Computed values

r2SCAN with HSE06 band edges predicts that Li on Mg's site in Mg3TeO6 [R-3] has a zero-phonon line (ZPL) for electron capture at q = 0 of 3.37 eV, a Franck–Condon relaxation energy on electron trapping by the 0 charge state of 1.40 eV, a mean phonon energy E$_{ph}$ for capture of an electron by the 0 charge state of 61 meV, a lower bound on the Huang–Rhys factor S for electron capture in charge state 0 of 23.1, a classical ΔE$_b$ for nonradiative electron capture at charge 0 of 0.70 eV and a PL peak position for radiative electron capture by the 0 charge state of 1.98 eV.